First-principles data

formula  symmetry  functional  mean Bader basin volume V_Bader of La [Å^3]  mean Bader basin volume V_Bader of Pt [Å^3]  mean Bader basin volume V_Bader of Ga [Å^3]
orthorhombic Ga5Pt3La2  Ibam, no. 72  r2SCAN  21.4  24.3  15.7